Calculated properties

When ErSF (P6_3mc, hexagonal) is calculated with DFT-PBE, the unit-cell volume (12 atoms) is 230.3 Å³ and the volume per atom is 19.19 Å³.
When intermetallic Ca4ZnAl (P4/mmm, tetragonal) is calculated with DFT-r2SCAN, the cell volume is 184.5 Å³ and the number of atoms in the cell is 6.
When lead hafnium niobium oxide (Pb2HfNbO6) (Fm-3m, cubic) is calculated with DFT-r2SCAN, the volume of the conventional unit cell (40 atoms) is 549.8 Å³.
When CdI2-type titanium dichloride (P-3m1, trigonal) is calculated with rev-vdW-DF2, the unit cell volume (3 atoms) is 57.69 Å³.
When intermetallic RhCo2Ni (Pmm2, orthorhombic) is calculated with PET-OMat-S (machine-learned potential), the unit cell volume (4 atoms) is 47.21 Å³.
When Cs6V2Br5F7 (Amm2) is calculated with r2SCAN+U, the unit-cell volume (40 atoms) is 1228 Å³ and the volume per atom is 30.69 Å³.
We ran DFT-r2SCAN on Lu6IrO12 (R-3) and found that its unit cell volume (hexagonal axes) is 725.0 Å³ and its number of formula units Z is 3.
When rhombohedral Sb (R-3m) is calculated with DFT-PBE, the conventional cell volume (hexagonal axes, 6 atoms) is 189.2 Å³.
We ran r2SCAN+rVV10 on hafnium titanium fluoride (HfTiF6) (R-3, rhombohedral) and found that its conventional cell volume (hexagonal axes) is 345.8 Å³ and its number of formula units Z is 3.
We ran DFT-PBEsol on TaNb3C2N2 (I4/mmm, tetragonal) and found that its unit-cell volume is 171.9 Å³, its number of formula units Z is 2 and its volume per atom is 10.74 Å³.
We ran AM05 on CuPt7 (Fm-3m) and found that its unit-cell volume (Z = 4) is 463.9 Å³ and its volume per atom is 14.50 Å³.
We ran PBE+D3(BJ) on palladium titanium molybdenum selenide (PdTiMoSe6) (Cm, monoclinic) and found that its unit-cell volume (18 atoms) is 362.0 Å³ and its volume per atom is 20.11 Å³.
We ran PET-OMAD-S (machine-learned potential) on yttrium aluminum nitride (YAl4N5) (Immm, orthorhombic) and found that its unit cell volume (20 atoms) is 193.0 Å³.
We ran DFT-PBEsol on NaNbO3 (R3c) and found that its volume of the unit cell (hexagonal axes, Z = 6) is 357.5 Å³.
We ran OFR2 on LaPd2Ag3 (P6/mmm) and found that its unit-cell volume (Z = 1) is 116.0 Å³ and its volume per atom is 19.33 Å³.
We ran DFT-r2SCAN on zinc tin selenide (Zn3SnSe4) (I-42m, tetragonal) and found that its volume of the unit cell (Z = 2) is 416.5 Å³.